First-principles data

At the r²SCAN+U shifted to the HSE06 gap level, Ba2PrWO6 in C2/m (remark: 4f levels left out) shows a calculated optical absorption onset relative to E_g of 1.57 eV, a direct absorption onset at α = 10 μm⁻¹ of 2.58 eV, a 589 nm absorption coefficient due to k-conserving transitions of 0.33 per μm and a η_max of an ideal 0.5 μm thick solar cell (direct transitions only) of 7.2 %.

According to r²SCAN+rVV10, non-crystalline Si35.1Y2.2O40.7N21.9 (remark: a learned potential made the glass) has a Born effective charge averaged over N atoms of -2.15 e, a Born effective charge averaged over O atoms of -1.81 e, a Born effective charge averaged over Si atoms of 3.21 e and a Born effective charge averaged over Y atoms of 3.53 e.